DFT results

With r²SCAN, we obtain for Cd$_{2}$OsC$_{6}$N$_{6}$ (P$\bar{3}$1m) (300 K) a frequency below which heat is carried (50%) of 35 cm-1 and a frequency below which heat is carried (90%) of 89 cm-1.
Calculations on Y$_{2}$BaTe$_{4}$ (Pnma) (300 K) with r2SCAN+rVV10 yield a frequency below which heat is carried (50%) of 37 cm-1 and a frequency below which heat is carried (90%) of 88 cm-1.
With r²SCAN, we obtain for Lu2GeO5 (P21/c) (at 600 K) a frequency below which heat is carried (50%) of 43 cm-1 and a frequency below which heat is carried (90%) of 153 cm-1.
With r²SCAN, we obtain for Al$_{3}$Li$_{4}$Ge$_{3}$O$_{12}$Cl (P$\bar{4}$3n) (600 K) a frequency below which heat is carried (50%) of 49 cm-1 and a frequency below which heat is carried (90%) of 95 cm-1.
Calculations on Fe3Si (Fm-3m) (at 300 K) with r²SCAN yield a frequency below which heat is carried (50%) of 145 cm-1 and a frequency below which heat is carried (90%) of 270 cm-1.
With r²SCAN, we obtain for AlYbO$_{3}$ (Pnma) (600 K) a frequency below which heat is carried (50%) of 71 cm-1 and a frequency below which heat is carried (90%) of 393 cm-1.
With r2SCAN+U, we obtain for Fe3B7O13Cl (R3c) (at 600 K) a frequency below which heat is carried (50%) of 73 cm-1 and a frequency below which heat is carried (90%) of 310 cm-1.
Calculations on kagome-staircase V$_{2}$Ni$_{3}$O$_{8}$ (300 K) with r2SCAN+U yield a frequency below which heat is carried (50%) of 74 cm-1 and a frequency below which heat is carried (90%) of 148 cm-1.
Calculations on BaZn2Si2O7 (Cmcm) (at 300 K) with r²SCAN yield a frequency below which heat is carried (50%) of 50 cm-1 and a frequency below which heat is carried (90%) of 140 cm-1.
Calculations on Sr3CoON2 (P4/mmm) (at 600 K) with r²SCAN yield a frequency below which heat is carried (50%) of 72 cm-1 and a frequency below which heat is carried (90%) of 165 cm-1.
With r2SCAN+U, we obtain for MnTaWO6 (P42nm) (at 300 K) a frequency below which heat is carried (50%) of 62 cm-1 and a frequency below which heat is carried (90%) of 190 cm-1.
Calculations on I-phase MoCu$_{2}$S$_{4}$ (600 K) with r2SCAN+rVV10 yield a frequency below which heat is carried (50%) of 54 cm-1 and a frequency below which heat is carried (90%) of 128 cm-1.
Calculations on MgAs$_{2}$O$_{6}$ (P$\bar{3}$1m) (300 K) with r²SCAN yield a frequency below which heat is carried (50%) of 126 cm-1 and a frequency below which heat is carried (90%) of 296 cm-1.
Calculations on Ho$_{3}$NdS$_{6}$ (P2$_{1}$/m) (600 K) with r²SCAN yield a frequency below which heat is carried (50%) of 43 cm-1 and a frequency below which heat is carried (90%) of 103 cm-1.
With r²SCAN, we obtain for Er$_{2}$S$_{3}$ (Pnma) (600 K) a frequency below which heat is carried (50%) of 51 cm-1 and a frequency below which heat is carried (90%) of 119 cm-1.
Calculations on Ga$_{2}$S$_{3}$ (Cmc2$_{1}$) (300 K) with r2SCAN+rVV10 yield a frequency below which heat is carried (50%) of 41 cm-1 and a frequency below which heat is carried (90%) of 126 cm-1.
With r²SCAN, we obtain for antiperovskite Li$_{3}$OBr (Pm$\bar{3}$m) (300 K) a frequency below which heat is carried (50%) of 71 cm-1 and a frequency below which heat is carried (90%) of 337 cm-1.
With r²SCAN, we obtain for AlLaBaO$_{4}$ (P2$_{1}$2$_{1}$2$_{1}$) (600 K) a frequency below which heat is carried (50%) of 51 cm-1 and a frequency below which heat is carried (90%) of 246 cm-1.
Calculations on ordered Hg$_{0.25}$Cd$_{0.75}$Te (P$\bar{4}$m2) (300 K) with r2SCAN+rVV10 yield a frequency below which heat is carried (50%) of 30 cm-1 and a frequency below which heat is carried (90%) of 76 cm-1.
Calculations on Ca$_{2}$NI (P6$_{3}$/mmc) (600 K) with r²SCAN yield a frequency below which heat is carried (50%) of 65 cm-1 and a frequency below which heat is carried (90%) of 203 cm-1.
Calculations on Er$_{3}$SmS$_{6}$ (P2$_{1}$/m) (600 K) with r²SCAN yield a frequency below which heat is carried (50%) of 43 cm-1 and a frequency below which heat is carried (90%) of 101 cm-1.
With r2SCAN+rVV10, we obtain for CrTeSe$_{4}$ (P2/m) (600 K) a frequency below which heat is carried (50%) of 49 cm-1 and a frequency below which heat is carried (90%) of 103 cm-1.
With r²SCAN, we obtain for ordered Ge$_{0.5}$Si$_{0.5}$O$_{2}$ (P3$_{1}$21) (600 K) a frequency below which heat is carried (50%) of 57 cm-1 and a frequency below which heat is carried (90%) of 173 cm-1.
Calculations on AlCrSbO6 (P4_2nm, #102) (at a temperature of 300 K) with r2SCAN+U yield a frequency below which heat is carried (50%) of 97 cm-1 and a frequency below which heat is carried (90%) of 264 cm-1.